First-principles data

[hybrid DFT (HSE06)] Ti4GaPb (P-6m2): lowest zone-center optical phonon frequency (negative if imaginary) = 79.03 cm-1
[DFT (r2SCAN)] FeGe3Mn5 (P6_3/mcm): maximum integrated spin magnetization within an atomic sphere = 3.51 Bohr magnetons, relative energy of the lowest-lying non-altermagnetic spin structure (lowest altermagnet taken as zero) = -121 meV per magnetic atom